First-principles data

| formula | symmetry | case | method | remark | result |
|---|---|---|---|---|---|
| Ti2Al0.25Ga0.75C | P6_3/mmc | disordered solid solution | DFT-r2SCAN | - | average nearest-neighbor distance d(Ti–Al) 2.85 angstrom; average nearest-neighbor distance d(Ti–Ga) 2.84 angstrom; mean separation between nearest-neighbor aluminum atoms 3.04 angstrom; average nearest-neighbor distance d(Al–Ga) 3.05 angstrom; mean separation between nearest-neighbor gallium atoms 3.08 angstrom |
| ZnSn0.625Si0.375P2 | I-42d | disordered solid solution | DFT-r2SCAN | - | average nearest-neighbor distance d(Sn–P) 2.50 angstrom; average nearest-neighbor distance d(Si–P) 2.29 angstrom |
| Mg0.5Pd0.5F2 | P4_2/mnm | disordered solid solution | DFT-r2SCAN | - | average nearest-neighbor distance d(Mg–F) 2.02 angstrom; average nearest-neighbor distance d(Pd–F) 2.16 angstrom |
| Sr0.35Ba0.65WO4 | I41/a | random alloy | DFT-r2SCAN | - | average nearest-neighbor distance d(Sr–O) 2.64 angstrom; average nearest-neighbor distance d(Ba–O) 2.75 angstrom |
| Sr2V0.25Ru0.75O4 | I4/mmm | disordered solid solution | r²SCAN+U | One of its two starts of the spins gave no result, and may have been far lower, so its energies are only upper limits | average nearest-neighbor distance d(V–O) 1.94 angstrom; average nearest-neighbor distance d(Ru–O) 1.98 angstrom |
| Ti3Al0.25Si0.75C2 | P6_3/mmc | disordered solid solution | DFT-r2SCAN | - | average nearest-neighbor distance d(Ti–Al) 2.77 angstrom; average nearest-neighbor distance d(Ti–Si) 2.73 angstrom; mean separation between nearest-neighbor aluminum atoms 3.04 angstrom; average nearest-neighbor distance d(Al–Si) 3.02 angstrom; mean separation between nearest-neighbor silicon atoms 3.11 angstrom |
| Sn0.63Hf0.37Se2 | P-3m1 | random alloy | r²SCAN+rVV10 | - | average nearest-neighbor distance d(Sn–Se) 2.71 angstrom; average nearest-neighbor distance d(Hf–Se) 2.69 angstrom |
| (Lu0.25In0.75)2Si2O7 | C2/m | disordered solid solution | DFT-r2SCAN | - | average nearest-neighbor distance d(Lu–O) 2.22 angstrom; average nearest-neighbor distance d(In–O) 2.18 angstrom |
| Zn2MoO4(Se0.2Te0.8O3) | P2_1 | disordered solid solution | DFT-r2SCAN | - | average nearest-neighbor distance d(Se–O) 1.72 angstrom; average nearest-neighbor distance d(Te–O) 1.89 angstrom |
| Ca4BiAsO | I4/mmm | disordered solid solution | r²SCAN+rVV10 | - | average nearest-neighbor distance d(Ca–Bi) 3.28 angstrom; average nearest-neighbor distance d(Ca–As) 3.17 angstrom |
| (Ag0.3665Cu0.6335)2ZnSnS4 | I-42m | disordered solid solution | DFT-r2SCAN | - | average nearest-neighbor distance d(Ag–S) 2.51 angstrom; average nearest-neighbor distance d(Cu–S) 2.30 angstrom |
| Mo0.5Cr0.5P4 | C2/c | random alloy | DFT-r2SCAN | - | average nearest-neighbor distance d(Mo–P) 2.43 angstrom; average nearest-neighbor distance d(Cr–P) 2.37 angstrom |
| Co0.75Fe0.25B | Pnma | disordered solid solution | DFT-r2SCAN | - | average nearest-neighbor distance d(Co–B) 2.11 angstrom; average nearest-neighbor distance d(Fe–B) 2.13 angstrom |
| BaNb0.5Sn0.5O3 | Pm-3m | random alloy | DFT-r2SCAN | - | average nearest-neighbor distance d(Nb–O) 2.06 angstrom; average nearest-neighbor distance d(Sn–O) 2.06 angstrom |
| Cu2GeTe1.467Se1.533 | Imm2 | random alloy | r²SCAN+rVV10 | - | average nearest-neighbor distance d(Cu–Te) 2.54 angstrom; average nearest-neighbor distance d(Cu–Se) 2.40 angstrom; average nearest-neighbor distance d(Ge–Te) 2.63 angstrom; average nearest-neighbor distance d(Ge–Se) 2.46 angstrom |
| Y0.754Ho0.246N | Fm-3m | random alloy | DFT-r2SCAN | - | average nearest-neighbor distance d(Y–N) 2.44 angstrom; average nearest-neighbor distance d(Ho–N) 2.43 angstrom |